compound  space group  method  N(E$_{F}$) including spin-orbit coupling [per eV per atom]
HfTiMoAu  P4mm  r2SCAN  0.77
AgAu$_{3}$Zn$_{6}$  P2$_{1}$/m  r2SCAN  0.24
Hf2Ga2Al  Fdd2  r2SCAN  0.48
KPb4S5  C2/m  r2SCAN+rVV10  0.47
Sr$_{2}$Ir$_{2}$Sn  C2/c  r2SCAN  0.19
Pd$_{3}$SbP  P2$_{1}$/c  r2SCAN  0.31
Ti$_{3}$PbC$_{2}$  P6$_{3}$/mmc  r2SCAN  0.35
La$_{3}$CoTe  P6$_{3}$/m  r2SCAN+rVV10  0.66